First-principles data

Crystal & Symmetry & Functional & Gravimetric heat capacity (T = 300 K) [J/g·K] \\
\hline
Ag2HgGeS4 & No. 121 & DFT-r2SCAN & 0.300 \\
BaY2ZnO5 & No. 62 & DFT-r2SCAN & 0.418 \\
Ca2YW2O8(AsO4) & No. 88 & DFT-r2SCAN & 0.420 \\
Zn4TeSe3 & No. 160 & r2SCAN+rVV10 & 0.305 \\
BaZnO2 & No. 152 & DFT-r2SCAN & 0.373 \\